Computed values

Within r²SCAN+rVV10, CsCdAuTe2 [Cmme, #67] is found to have a mean Bader effective charge QB of Cs of 0.80 e, a mean Bader effective charge QB of Cd of 0.59 e, a mean Bader effective charge QB of Au of -0.27 e and a mean Bader effective charge QB of Te of -0.56 e.
Sr2ErPaBi4 [P2/m, #10] was studied in r²SCAN+rVV10 (remark: 4f levels left out), where its energy above the hull (EAH) equals 6 meV per atom, its density equals 8.49 g/cm^3 and its formation enthalpy with spin-orbit coupling equals -0.889 eV atom⁻¹.
Re3P4 [C2/m, #12] was studied in r²SCAN, where its maximum phonon frequency equals 458 1/cm, its ⟨ωph⟩ equals 260 1/cm, its first-moment Debye temperature equals 498 K, its largest phonon DOS gap equals 24 1/cm, its energy of zero-point lattice vibrations equals 48.3 meV per atom and its specific heat at constant volume at 298 K equals 0.221 J/g·K.
CdZnTe2(100) (P-4m2) [zincblende (110)] with an InAs(110) (F-43m) overlayer, fit 3 was studied in r²SCAN+rVV10 (remark: this method missed its lab check), where its hole barrier from InAs into CdZnTe2 equals 0.05 eV and its electron barrier from CdZnTe2 into InAs equals -1.04 eV.
CaLaPtGa [Amm2, #38] was studied in r²SCAN, where its electric field gradient (EFG) Vzz at calcium nuclei equals 0.62 ×10²¹ V/m², its (Vxx − Vyy)/Vzz at the Ca site equals 0.19, its magnitude of the Ca quadrupole coupling constant equals 0.610 MHz, its highest-frequency Ca NQR line equals 0.130 MHz, its electric field gradient (EFG) Vzz at lanthanum nuclei equals -7.76 ×10²¹ V/m² and its (Vxx − Vyy)/Vzz at the La site equals 0.60.
double perovskite lanthanum cobalt manganite [P2_1/c, #14] (at 600 K) was studied in r²SCAN+U, where its intragranular κ_lat along the a axis (grain size 100 nm) equals 2.2 W m-1 K-1, its b-axis lattice thermal conductivity of a single 100 nm grain equals 2.0 W m-1 K-1 and its c-axis lattice thermal conductivity of a single 100 nm grain equals 2.0 W m-1 K-1.
Within r²SCAN, Ag in an interstitial position in HgCd4Te5 [R3m, #160] (remark: may include the filling of a band) is found to have a binding energy for single-Ag insertion of -1.27 eV.
Ca2NiZn2 [C2/m, #12] was studied in r²SCAN, where its reflectivity at 450 nm equals 62 %, its reflectivity at 550 nm equals 61 %, its reflectivity at 633 nm equals 62 % and its reflectivity at 650 nm equals 62 %.
Sr3TaAs3O [Pnma, #62] was studied in r²SCAN (remark: without LO-TO splitting), where its top zone-centre optical mode equals 674 1/cm.
Within r²SCAN, He in an interstitial position in double perovskite Ba2InSbO6 (remark: in a cell of 20 atoms) is found to have a binding energy for single-He insertion of -1.64 eV and a V(host + one He atom) − V(host) of 5.5 Å^3.
Within r²SCAN, Pt4Pd6LiNi [I4/mmm, #139] is found to have a net spin moment of 0.35 μB per atom.
Within HSE06, the complex formed by Mg at the Ti position and Sc at the Ti position in antiferrodistortive strontium titanium oxide (remark: sensitive to the host's soft mode; the perfect host can distort, which the reference lacks; Mg_Ti–Sc_Ti(0) has rearranged away from the named sites; the host may rearrange around Mg_Ti–Sc_Ti(0); Mg_Ti–Sc_Ti(-1) has rearranged away from the named sites; the host may rearrange around Mg_Ti–Sc_Ti(-1)) is found to have a (0/−) thermodynamic transition level above the valence band edge of 0.53 eV.